Computed values

According to r²SCAN with the coupling to phonons, Cu7Be6 (I4/mmm) has a Sommerfeld constant from r2SCAN with any spin-orbit coupling correction included of 9.70 mJ/(mol K²).
At the r²SCAN level, KIrS2 (R-3m, no. 166) shows a lattice parameter a of 3.707 Å and a unit-cell parameter c of 20.12 Å.
According to r²SCAN, Bi3AsS2Te4 (R3m, no. 160) (remark: doubtful: it includes the strain energy of another functional's geometry) has a ΔEf of -0.18 eV per atom.
According to r²SCAN+rVV10 with HSE06 band edges, P63/mmc Ru(0001) on Fm-3m MgSe(100), fit 2 (remark: this method failed a lab check: a barrier's change between two metals on one substrate) has a Schottky barrier to the conduction band of 0.245 eV and a Schottky barrier to the valence band of 2.29 eV.
According to HSE, BiMn2InO6 (R3) has a calculated electronic band gap of 1.10 eV.
At the r²SCAN level, LaNi4Zn (P-6m2, no. 187) shows a N_5d(EF) of La in states/(eV·La atom) of 0.33, a N_4f(EF) of La in states/(eV·La atom) of 0.042, a N_3d(EF) of Ni in states/(eV·Ni atom) of 0.72 and a N_3d(EF) of Zn in states/(eV·Zn atom) of 0.008.
At the r²SCAN+SOC level, a neutral Sc vacancy (next to 12 Al and 4 Sc) in LaSc3Al8 (Cm) (36-atom cell) shows a near-Fermi-level density of states (DOS, window half-width ≈ 0.4 eV) of 0.526 states/eV per atom.
At the r²SCAN with spin–orbit coupling level, La2CoPtN (P4/mmm, no. 123) shows an orbital magnetic moment of cobalt with spins along the b axis of 0.069 Bohr magnetons, an orbital magnetic moment of nitrogen with spins along the b axis of 0.002 Bohr magnetons, an orbital contribution to the Co magnetic moment with spins oriented along the a axis of 0.067 Bohr magnetons and an orbital contribution to the N magnetic moment with spins oriented along the a axis of 0.002 Bohr magnetons.